r2SCAN run on Li3Ni4CoO8 (C2/m) finished: visible light transmittance of a film 10 nm thick = 70 %, Q_LSP (−ε′/ε″) at 633 nm = 0.00, R at 633 nm = 21 %, reflectance difference between polarizations at 633 nm = 2 points, mean interband contribution to Im ε between 800 and 2500 nm = 5.7, volume-normalized absorption cross-section of a small spherical particle in water, averaged over λ = 700–1350 nm = 5.6 μm² per μm³